L12 MgAg₃ (Pm3̄m) / EAM (force field) / volume of the conventional unit cell 72.69 Å³ / number of atoms in the cell 4
NaGa₂ (P4/nmm) / PBE / cell volume (6 atoms) 132.7 Å³
MoSSe (P3̄m1) / r2SCAN+rVV10 / unit cell volume 117.3 Å³ / number of atoms in the cell 6 / volume per atom 19.56 Å³
ordered Cd₀.₂Hg₀.₈S (Cm) / r²SCAN / unit cell volume (20 atoms) 518.1 Å³
Sc₃Al₃WO₁₂ (R3) / PBEsol / unit cell volume (hexagonal axes, Z = 3) 590.6 Å³
Tb7MnI12 (R-3) / r2SCAN+rVV10 / unit cell volume (hexagonal axes) 2197 Å³ / number of formula units Z 3 / volume per atom 36.62 Å³
HfZr₃Co₄Ni₄In₄ (P4̄3m) / HSE06 / volume of the conventional unit cell (16 atoms) 251.6 Å³
TaGe (I4₁/amd) / PBEsol / conventional cell volume (Z = 4) 130.1 Å³